DFT results

- Sc5Zr in Cm: DFT (r2SCAN) total spin moment 2.47 μB per formula unit
- KCuTe in P-6m2: DFT (r2SCAN) total spin moment 0.00 μB per formula unit
- AcFe5As3 in P21/m: DFT (r2SCAN) total spin moment 8.41 μB per formula unit
- FeCoAs in P-62m: DFT-PBE total spin moment 2.20 μB per formula unit
- SrSnN2 in P212121: DFT (r2SCAN) total spin moment 0.00 μB per formula unit
- LiFe2IO6 in R3: HISS total spin moment 0.00 μB per formula unit
- Be2Ta3N4 in P63/mmc: DFT (r2SCAN) total spin moment 0.00 μB per formula unit
- TiZr2S6 in Immm: WC total spin moment 0.28 μB per formula unit
- CaFeTaO5 in C2/c: PBE+U total spin moment 0.00 μB per formula unit
- Ti5Fe2Ru8Sn2Si3 in R-3m: r2SCAN+rVV10 total spin moment 0.00 μB per formula unit
- CsBeCrF6 in P21/m: PBE+U total spin moment 0.00 μB per formula unit
- MnAl in Pm-3m: DFT-PBEsol (remark: another spin order may be lower) total spin moment 1.85 μB per formula unit
- CaPb3 in Pm-3m: DFT (r2SCAN) total spin moment 0.00 μB per formula unit
- Mg5ZnSb4 in I212121: DFT (r2SCAN) total spin moment 0.00 μB per formula unit
- MoFeNiRh in I-4m2: DFT (r2SCAN) total spin moment 2.65 μB per formula unit
- CaZn7O8 in P3m1: DFT (r2SCAN) total spin moment 0.00 μB per formula unit
- Bi8Te3 in R-3m: vdW-DF-cx total spin moment 0.00 μB per formula unit
- CoPtNi in P-6m2: PBEsol+SOC (remark: another spin order may be lower) total spin moment 2.92 μB per formula unit
- YbCu4In in F-43m: DFT-PBE total spin moment 0.00 μB per formula unit
- half-Heusler TaRuSb: rev-vdW-DF2 total spin moment 0.00 μB per formula unit
- Li6BeMoO6F2 in Fm-3m: DFT (r2SCAN) total spin moment 0.00 μB per formula unit
- Ti4MoC5 in P63/mmc: DFT (r2SCAN) total spin moment 0.00 μB per formula unit
- Eu2BrClF2 in P4mm: DFT (r2SCAN) (remark: the magnetic order is undecided) total spin moment 14.00 μB per formula unit
- GaS2 in C2/m: r2SCAN+rVV10 total spin moment 0.00 μB per formula unit